Calculated properties

DFT-r2SCAN predicts that Ga4Au3PdLa2 (space group P-4m2, #115) has a unscreened plasma energy of free electrons of 4.22 eV, a least unscreened plasma energy over polarisations of 2.17 eV, a lowest plasmon of 12.74 eV, a plasmonic quality −ε1/ε2 at 633 nm of 0.33, a sunlight absorbed by an opaque piece of 37 % and a daylight through a 10 nm film of 31 %.
r²SCAN+rVV10 shifted to the HSE06 gap gives SrSiAs2 (space group I-42d, #122) a refractive index at 589 nm (across c) of 3.66 and a refractive index at 589 nm (along c) of 3.38.
DFT-r2SCAN predicts that Hf2VAl3 (space group P63/mmc) has a magnetisation of 0.23 T and a spin polarisation at Fermi level of 56 %.
DFT-r2SCAN gives PdIrCo2 (space group P4/mmm, #123) a log moment slope with log volume of 0.43 and a hydrostatic bulk modulus of 216 GPa.